First-principles data

At the r²SCAN+rVV10 with HSE06 band edges level, P4/nmm AgLaOS(001) covered by Fm-3m TiN(100) (remark: this method failed a lab check: a barrier's change between two metals on one substrate) shows an n-type Schottky barrier of 0.785 eV and a p-type Schottky barrier of 1.61 eV.

According to r²SCAN+rVV10, ZnPuCl6 (No. 162) has a c-axis electron effective mass of 21 mₑ.